First-principles data

Ti2Ta2In (I4/mmm) was studied in DFT-r2SCAN, where its interband ε2 (3 eV) equals 12 and its interband ε2 (5 eV) equals 14. AgAl3 (Pmmn) was studied in DFT-r2SCAN, where its interband ε2 (3 eV) equals 11 and its interband ε2 (5 eV) equals 1.9. Y4SbTeSe2 (P2/m) was studied in r2SCAN+rVV10, where its interband ε2 (3 eV) equals 5.8 and its interband ε2 (5 eV) equals 7.8. Within r2SCAN+U, Pa3PuO8 (Pm-3m) is found to have an interband ε2 (0.5 eV) of 21, an interband ε2 (0.75 eV) of 10, an interband ε2 (1 eV) of 3.6, an interband ε2 (1.25 eV) of 2.6, an interband ε2 (1.5 eV) of 3.3 and an interband ε2 (2 eV) of 1.7. BaIr2Zn (R3m) was studied in DFT-r2SCAN, where its interband ε2 (3 eV) equals 9.8 and its interband ε2 (5 eV) equals 7.2. Sc2Ag (Pnma) was studied in DFT-r2SCAN, where its interband ε2 (0.5 eV) equals 51, its interband ε2 (0.75 eV) equals 39, its interband ε2 (1 eV) equals 35, its interband ε2 (1.25 eV) equals 26, its interband ε2 (1.5 eV) equals 24 and its interband ε2 (2 eV) equals 13. ordered Sr0.75Ca0.25Pd2 (R3m) was studied in DFT-r2SCAN, where its interband ε2 (0.5 eV) equals 26, its interband ε2 (0.75 eV) equals 28, its interband ε2 (1 eV) equals 31, its interband ε2 (1.25 eV) equals 32, its interband ε2 (1.5 eV) equals 29 and its interband ε2 (2 eV) equals 22. Within DFT-r2SCAN, Y3Pd4Al2 (C2/m) is found to have an interband ε2 (3 eV) of 7.0 and an interband ε2 (5 eV) of 7.2.